1. alpha-GaGeTe: HSE06 + spin-orbit coupling undoped Seebeck coefficient (a, 600 K) -472 μV/K, undoped Seebeck coefficient (a, 900 K) -372 μV/K, undoped Seebeck coefficient (c, 600 K) 277 μV/K, undoped Seebeck coefficient (c, 900 K) 178 μV/K
2. Re2SbO6 (C2/c): r²SCAN + spin-orbit coupling (remark: The undoped crystal's own electrons and holes change the coefficient by 10 μV/K or more up to 10²¹ per cm³ at 300 K, up to 10²¹ at 600 K and up to 10²¹ at 900 K, and the second set's often at heavier doping and lower temperature too. Those values, of which some even have their sign reversed, hang on the overlap, and on giving electrons and holes the same relaxation time. r2SCAN can close a real gap. HSE06 gives these bands no gap) undoped Seebeck coefficient (300 K) -9 μV/K, undoped Seebeck coefficient (600 K) -14 μV/K, undoped Seebeck coefficient (900 K) -14 μV/K